Simulation summary

Pt₂Ni₃AgAl₆ (Amm2); DFT (r2SCAN); cell volume 319.8 Å³; number of atoms in the cell 24
BeP (I4/mmm); DFT (r2SCAN); cell volume 122.9 Å³; number of atoms in the cell 8